First-principles data

Q: What does r²SCAN+rVV10 with HSE06 band edges give for a missing Se atom (V_Se) in Mg2Ga2SeS4 in P-3m1 (growth conditions giving the lowest defect formation energy) (remark: further charges may be stable)?
A: The ΔEf(q = +2) with the Fermi energy at the VBM is -0.31 eV, the ΔEf(q = +1) with the Fermi energy at the VBM is 0.89 eV and the ΔEf(q = 0) with the Fermi energy at the VBM is 2.20 eV.

Q: What does r²SCAN with HSE06 band edges give for a substitutional Cr impurity at the Cu site (Cr_Cu) in 2H delafossite copper indium oxide (growth conditions giving the lowest defect formation energy)?
A: The ΔEf(q = +2) with the Fermi energy at the VBM is 3.11 eV, the ΔEf(q = +1) with the Fermi energy at the VBM is 2.52 eV and the ΔEf(q = 0) with the Fermi energy at the VBM is 3.72 eV.